We ran DFT-r2SCAN on AgCuIrO4 (Imma) and found that its cell volume is 343.0 Å³ and its number of formula units Z is 4. When NaLaS2 (sodium lanthanum disulfide) (I4_1/amd) is calculated with r2SCAN+rVV10, the cell volume is 402.1 Å³ and the number of formula units Z is 4. We ran DFT-PBEsol on CaNiSi3 (I4mm) and found that its unit cell volume (Z = 2) is 157.3 Å³. When CdZn5S6 (Cm) is calculated with DFT-PBE, the volume of the unit cell is 506.6 Å³ and the number of formula units Z is 2. When AgAuTe (Cmcm) is calculated with DFT-PBEsol, the unit-cell volume is 294.6 Å³ and the number of atoms in the cell is 12. We ran DFT-r2SCAN on Ca2Si3 (Cmcm) and found that its unit cell volume (20 atoms) is 431.0 Å³. We ran PET-MAD-S 1.6 (machine-learned potential) on CsLiI2 (P4/nmm) and found that its cell volume is 332.3 Å³, its number of formula units Z is 2 and its volume per atom is 41.54 Å³. When ordered YIn0.5Ga0.5O3 (P-6m2) is calculated with MACE-MPA-0 (machine-learned potential), the volume of the unit cell is 137.3 Å³ and the number of atoms in the cell is 10. We ran SCAN on 2H-aluminum monophosphide and found that its unit cell volume (Z = 2) is 81.62 Å³. When TaCr2 (Fd-3m) is calculated with SCAN+rVV10, the volume of the unit cell is 319.8 Å³ and the number of formula units Z is 8. We ran PBE+D3(BJ) on cubic zinc monoselenide and found that its unit cell volume (8 atoms) is 181.5 Å³. We ran DFT-PBEsol on In2GaTe2Se (I4mm) and found that its cell volume V (Z = 2) is 314.2 Å³.